Mg$_{8}$Ni$_{2}$In (C2/m) was studied in r²SCAN, where its magnitude of the In quadrupole coupling constant equals 136 MHz and its highest nuclear quadrupole resonance frequency of indium equals 21.1 MHz.
Sr$_{2}$CuFeO$_{3}$S (P4/nmm) was studied in r²SCAN, where its shear modulus equals 55.4 GPa, its modulus of elasticity in tension equals 141 GPa, its Poisson ratio (ν) equals 0.27, its crystal density equals 5.26 g cm⁻³, its bulk modulus equals 100 GPa and its universal anisotropy equals 0.16.
Within r²SCAN+U, RbWO(P$_{2}$O$_{7}$) (P2$_{1}$/c) (at 300 K) is found to have a median phonon group velocity (heat-carrying modes) of 1.6 km/s.
Mg in an interstitial position in Bi$_{3}$Ga$_{5}$O$_{12}$ (Ia$\bar{3}$d) was studied in the study of a defect (r²SCAN, against HSE06's band edges), where its energy of formation of the defect with the Fermi energy at the gap centre, in the growth limit that favours it equals 3.77 eV and its interstitial E$_{f}$ at E$_{F}$ = E$_{g}$/2 (elemental chemical potential) equals -0.25 eV.